Calculated properties

Q: What does r2SCAN give for TlPt$_2$S$_3$ [P$\bar{3}$m1, trigonal]?
A: The unit-cell volume is 268.1 Å³ and the number of formula units Z is 2.

Q: What does LDA give for CdSiN2 [I-42d]?
A: The unit cell volume (16 atoms) is 183.4 Å³.

Q: What does HSE06 give for CaSn$_2$ [Cmcm, orthorhombic]?
A: The unit cell volume (Z = 4) is 331.1 Å³.

Task: estimate the r²SCAN+rVV10 result for HgSe$_2$ [C2/c, monoclinic].
Answer: volume of the conventional unit cell 329.6 Å³ and number of formula units Z 4

Task: estimate the PBEsol result for zincblende hafnium nitride.
Answer: volume of the unit cell (8 atoms) 115.3 Å³ and volume per atom 14.42 Å³

Task: estimate the r2SCAN result for Mg(BF$_4$)F [C2/c, monoclinic].
Answer: conventional cell volume 323.4 Å³ and number of formula units Z 4

Q: What does PBE+D3 give for CsSmGeSe$_4$ [P2$_1$2$_1$2$_1$, orthorhombic]?
A: The unit-cell volume (Z = 4) is 863.8 Å³.

Task: estimate the r2SCAN result for Mg2PbGePAs3 [P1].
Answer: unit cell volume 209.4 Å³, number of formula units Z 1 and volume per atom 26.18 Å³

Task: estimate the SevenNet-l3i5 (machine-learned potential) result for MnRhTe [F$\bar{4}$3m, cubic].
Answer: cell volume (Z = 4) 235.2 Å³

Q: What does r2SCAN give for TiRhIr [P6$_3$/mmc, hexagonal]?
A: The cell volume V (Z = 2) is 85.92 Å³ and the volume per atom is 14.32 Å³.

Task: estimate the r²SCAN+U result for CuNiF$_5$ [P$\bar{1}$, triclinic].
Answer: volume of the unit cell (7 atoms) 85.75 Å³

Q: What does PBEsol give for rhombohedral Li2 Rb1 Sb1 [#160]?
A: The cell volume (hexagonal axes, 12 atoms) is 379.2 Å³.

Task: estimate the r2SCAN result for AlNbC [R3m].
Answer: unit cell volume (hexagonal axes, Z = 3) 113.5 Å³

Q: What does MACE-MPA-0 (machine-learned potential) give for Ba$_2$SrCaTi$_4$O$_{12}$ [Imm2, orthorhombic]?
A: The cell volume V is 511.1 Å³, the number of formula units Z is 2 and the volume per atom is 12.78 Å³.

Task: estimate the SCAN+rVV10 result for Mg$_3$Se$_2$Te [Cm, monoclinic].
Answer: cell volume V (Z = 2) 338.8 Å³ and volume per atom 28.23 Å³

Q: What does r2SCAN give for K$_2$CuPdF$_6$ [I4/mmm, tetragonal]?
A: The volume of the unit cell is 285.4 Å³, the number of formula units Z is 2 and the volume per atom is 14.27 Å³.

Q: What does r2SCAN give for AgGaSeSO$_8$ [Cm, monoclinic]?
A: The unit-cell volume is 306.9 Å³ and the number of atoms in the cell is 24.

Task: estimate the PBE result for PtCoSi [F-43m].
Answer: conventional cell volume 167.3 Å³, number of formula units Z 4 and volume per atom 13.94 Å³

Task: estimate the r²SCAN+D3(BJ)-ATM result for Mg$_2$CdZnO$_4$ [I$\bar{4}$2m, tetragonal].
Answer: conventional cell volume 203.2 Å³ and number of formula units Z 2

Q: What does PET-OMATPES (a learned potential that was trained on r²SCAN), at its own relaxed structure and not DFT's give for orthorhombic barium iodide?
A: The volume of the unit cell is 517.8 Å³ and the number of formula units Z is 4.

Q: What does r2SCAN give for Rb$_4$AuI$_2$Cl [P2/m, monoclinic]?
A: The unit cell volume (8 atoms) is 357.0 Å³ and the volume per atom is 44.62 Å³.

Q: What does PBEsol give for Cu$_2$ZnPbO$_4$ [P$\bar{3}$m1, trigonal]?
A: The volume of the unit cell (8 atoms) is 112.0 Å³.

Task: estimate the PBE result for PtCd [P4/mmm, tetragonal].
Answer: volume of the conventional unit cell (2 atoms) 35.00 Å³ and volume per atom 17.50 Å³

Task: estimate the r²SCAN+D4 result for P$_4$Se$_5$S [Cm, monoclinic].
Answer: conventional cell volume 447.3 Å³ and number of formula units Z 2